{"compound": "ErAgPb", "space_group": "P-62m, no. 189", "system": "conduction-band electrons", "method": "r2SCAN + SOC", "remark": "The undoped crystal's own electrons and holes change the coefficient by 10 μV/K or more up to 10²⁰ per cm³ at 300 K, up to 10²¹ at 600 K and up to 10²¹ at 900 K, and the second set's often at heavier doping and lower temperature too. Those values hang on the overlap, and on giving electrons and holes the same relaxation time. r2SCAN can close a real gap. In the DFT code and without spin-orbit coupling, HSE06 gives these bands no gap", "S at carrier concentration 1e+18 cm⁻³ and T = 300 K [uV/K]": -14, "S at carrier concentration 1e+19 cm⁻³ and T = 300 K [uV/K]": -14, "S at carrier concentration 1e+20 cm⁻³ and T = 300 K [uV/K]": -14, "S at carrier concentration 1e+21 cm⁻³ and T = 300 K [uV/K]": -9}
{"compound": "PbTe", "space_group": "P6₃/mmc, no. 194", "system": "conduction-band electrons", "method": "HSE06 + SOC", "S at carrier concentration 1e+20 cm⁻³ and T = 300 K [uV/K]": -34}
{"compound": "Hg₂CdSeS₂", "space_group": "Cmc2₁, no. 36", "system": "conduction-band electrons", "method": "HSE06 + SOC", "S at carrier concentration 1e+18 cm⁻³ and T = 300 K [uV/K]": -180, "S at carrier concentration 1e+19 cm⁻³ and T = 300 K [uV/K]": -58}
{"compound": "CuC₄ONH₇Cl", "space_group": "C2/m, no. 12", "system": "conduction-band electrons", "method": "HSE06 + SOC", "S at carrier concentration 1e+18 cm⁻³ and T = 300 K [uV/K]": -662, "S at carrier concentration 1e+19 cm⁻³ and T = 300 K [uV/K]": -464, "S at carrier concentration 1e+20 cm⁻³ and T = 300 K [uV/K]": -270, "S at carrier concentration 1e+21 cm⁻³ and T = 300 K [uV/K]": -102}
{"compound": "TaTe₄", "space_group": "P4/mcc, no. 124", "system": "positive charge carriers (holes)", "method": "r2SCAN + SOC", "remark": "The undoped crystal's own electrons and holes change the coefficient by 10 μV/K or more up to 10²¹ per cm³ at 300 K, up to 10²¹ at 600 K and up to 10²¹ at 900 K, and the second set's often at heavier doping and lower temperature too. Those values, of which some even have their sign reversed, hang on the overlap, and on giving electrons and holes the same relaxation time. r2SCAN can close a real gap. HSE06 gives these bands no gap", "S at carrier concentration 1e+18 cm⁻³ and T = 300 K [uV/K]": -6, "S at carrier concentration 1e+19 cm⁻³ and T = 300 K [uV/K]": -6, "S at carrier concentration 1e+20 cm⁻³ and T = 300 K [uV/K]": -6, "S at carrier concentration 1e+21 cm⁻³ and T = 300 K [uV/K]": -7}
{"compound": "KSbP₂S₆", "space_group": "P2₁, no. 4", "system": "conduction-band electrons", "method": "r2SCAN + SOC", "S at carrier concentration 1e+18 cm⁻³ and T = 300 K [uV/K]": -648, "S at carrier concentration 1e+19 cm⁻³ and T = 300 K [uV/K]": -450, "S at carrier concentration 1e+20 cm⁻³ and T = 300 K [uV/K]": -255, "S at carrier concentration 1e+21 cm⁻³ and T = 300 K [uV/K]": -82}
{"compound": "Ag₂HgSiO₄", "space_group": "Fmm2, no. 42", "system": "positive charge carriers (holes)", "method": "HSE06 + SOC", "S at carrier concentration 1e+18 cm⁻³ and T = 300 K [uV/K]": 628, "S at carrier concentration 1e+19 cm⁻³ and T = 300 K [uV/K]": 431, "S at carrier concentration 1e+20 cm⁻³ and T = 300 K [uV/K]": 243, "S at carrier concentration 1e+21 cm⁻³ and T = 300 K [uV/K]": 109}
{"compound": "Zn₂SeS", "space_group": "P3m1, no. 156", "system": "conduction-band electrons", "method": "r2SCAN + SOC", "S at carrier concentration 1e+18 cm⁻³ and T = 300 K [uV/K]": -271, "S at carrier concentration 1e+19 cm⁻³ and T = 300 K [uV/K]": -105, "S at carrier concentration 1e+20 cm⁻³ and T = 300 K [uV/K]": -28}